crystal, space group, case, experimental value, theory, result
PmCd2Sn, P4/mmm, (111) surface, -, DFT-r2SCAN, surface energy 0.90 J m⁻²
YAlO3, P3m1, -, YAlO3 (Pnma): static permittivity 15.7 (at microwave frequency), GAM, static ε_r 11.2
YMg4Pd2, P42/mnm, -, -, DFT-r2SCAN, ρλ along the worst axis 15.1 ×10⁻¹⁶ Ω m²
CuZnCoF6, #15, -, -, r2SCAN+U, one-dimensional rms displacement of Cu atoms at 298 K 0.083 Å; one-dimensional rms displacement of Zn atoms at 298 K 0.093 Å; one-dimensional rms displacement of Co atoms at 298 K 0.089 Å; one-dimensional rms displacement of F atoms at 298 K 0.104 Å